First-principles data

Ra2Fe2OSe2F2 (space group I4/mmm) was studied in r²SCAN, where its E_hull equals 56 meV per atom, its cohesive energy Ec equals 4.67 eV atom⁻¹, its mass density equals 7.10 g/cc and its formation enthalpy with spin-orbit coupling equals -2.230 eV atom⁻¹.
YPd3Si2 (space group C2/m) was studied in r²SCAN, where its E_form equals -0.92 eV atom⁻¹.